With r2SCAN with HSE06 band edges, we obtain for Mg substituting for Ga in beta-gallium(III) selenide [Cc] (4a position with (x, y, z) = (0, 0.09, 0)) (remark: further charges may be stable) an emission width at 300 K (electron capture at charge 0) of 0.30 eV.